Simulation summary

## Mg2Ag5Sn [I4/mmm], 119Sn Mössbauer spectrum
r2SCAN results
Sn isomer shift δ (vs. CaSnO3 or SnO2): 2.08 mm/s
Mössbauer quadrupole splitting of tin: -0.52 mm/s
Sn-site V_zz: 6.22 ×10²¹ V/m²
EFG asymmetry parameter η at the Sn site: 0.00

## ZnGe(SO4)3 [R3c]
r2SCAN results
⟨V_Bader⟩(Zn): 8.9 Å3
⟨V_Bader⟩(Ge): 5.8 Å3
⟨V_Bader⟩(S): 3.4 Å3
⟨V_Bader⟩(O): 14.7 Å3

## CaCo2Si2 [I4/mmm], -2.4% isotropic strain within the (001) plane
HSE06 results
lowest zone-center optical phonon frequency (negative if imaginary): 225.9 cm⁻¹

## ordered In0.5Al0.5P0.5As0.5 [R3m]
PBEsol results
computed bandgap: 1.1 eV

## CrNb2Te4 [C2/m]
r2SCAN results
formation energy from the elements: -0.5 eV/atom

## Sc11Nb3O24 [P1], O vacancy, site 1a at 0.47 0.15 0.01
DD-RSH-CAM results
(2+/1+) level relative to the valence band maximum: 4.55 eV
(2+/1+) level's depth below the conduction band minimum: 1.26 eV

## MgP2O6 [C2/c], electrons
HSE06 with spin–orbit coupling results
(S²σ/τ)_max at T = 300 K: 3.0 ×10¹⁰ W/(m K² s)
(S²σ/τ)_max at T = 600 K: 8.2 ×10¹⁰ W/(m K² s)
(S²σ/τ)_max at T = 900 K: 15 ×10¹⁰ W/(m K² s)

## Sr2Fe2Ge2C [C2/m]
r2SCAN results
strontium 4d density of states at the Fermi energy per eV per strontium atom: 0.24
iron 3d density of states at the Fermi energy per eV per iron atom: 0.94
germanium 4s density of states at the Fermi energy per eV per germanium atom: 0.021
germanium 4p density of states at the Fermi energy per eV per germanium atom: 0.38
carbon 2p density of states at the Fermi energy per eV per carbon atom: 0.14